DFT (PBEsol) run on RhAgP2O8 in C2/m (remark: doubtful) finished: cell volume V (24 atoms) = 288.4 Å³, volume per atom = 12.02 Å³
DFT (PBEsol) run on CdSnZn2O4 in Imm2 finished: cell volume (Z = 2) = 254.6 Å³
DFT (PBEsol) run on HgAlSbS in R3m finished: unit cell volume (hexagonal axes) = 326.5 Å³, number of atoms in the cell = 12, volume per atom = 27.20 Å³
DFT (PBEsol) run on AuCu3 in I4/mmm finished: volume of the conventional unit cell = 102.6 Å³, number of formula units Z = 2
DFT (PBEsol) run on Li2BiSbO6 in P4/m finished: cell volume V = 120.6 Å³, number of atoms in the cell = 10
DFT (PBEsol) run on Mg2GeSiAs4 in I-4 finished: conventional cell volume = 383.1 Å³, number of formula units Z = 2
HSE06 hybrid DFT run on Be2Sn2PAs3 in C2 finished: conventional cell volume = 343.6 Å³, number of formula units Z = 2
r²SCAN+D4 run on Mo4P3Te2 in R-3m finished: unit-cell volume (hexagonal axes) = 483.6 Å³, number of atoms in the cell = 27
r2SCAN meta-GGA run on ZrCoNiSi2 in I-4m2 finished: unit cell volume (Z = 2) = 135.6 Å³
r²SCAN+U run on LiVO2 in Cmc2_1 finished: unit cell volume (16 atoms) = 146.7 Å³
DFT (PBE) run on CoOsP6 in C2/m finished: conventional cell volume (32 atoms) = 496.6 Å³
r2SCAN meta-GGA run on Ti2InSi in P4/mmm finished: volume of the unit cell = 66.38 Å³, number of formula units Z = 1, volume per atom = 16.59 Å³
vdW-DF2 run on monoclinic Sr2CaWO6 finished: cell volume V = 294.6 Å³, number of atoms in the cell = 20
r2SCAN meta-GGA run on AgCuO2 in C2/m finished: unit-cell volume = 96.08 Å³, number of formula units Z = 2
r2SCAN meta-GGA run on Na3Cr4O12 in R3 finished: unit cell volume (hexagonal axes) = 867.5 Å³, number of formula units Z = 3
PBEsol+SOC run on HfPdGa in P-6m2 finished: volume of the unit cell (Z = 1) = 49.48 Å³
r2SCAN meta-GGA run on D019 Ni3Sn finished: cell volume (Z = 2) = 100.5 Å³
PET-OMAD-S+D3(BJ) (machine-learned potential) run on LiCuS2 in Pnnm finished: unit-cell volume = 116.1 Å³, number of atoms in the cell = 8
DFT (PBE) run on NaCd4As3 in R-3m finished: conventional cell volume (hexagonal axes, Z = 3) = 608.9 Å³, volume per atom = 25.37 Å³
DFT (PBE) run on SnSi2Ge3 in P3m1 finished: cell volume = 147.2 Å³, number of atoms in the cell = 6
rVV10 run on TlI in P21/m finished: unit cell volume (4 atoms) = 157.9 Å³, volume per atom = 39.48 Å³
r2SCAN meta-GGA run on high-temperature clinoenstatite (MgSiO3) in C2/c finished: unit cell volume = 430.4 Å³, number of formula units Z = 8
r2SCAN meta-GGA run on CaAl2C2 in P-3m1 finished: volume of the conventional unit cell = 64.89 Å³, number of atoms in the cell = 5
rigid-ion Morse (force field) run on pyrite-type SnO2 in Pa-3 finished: cell volume V = 133.3 Å³, number of formula units Z = 4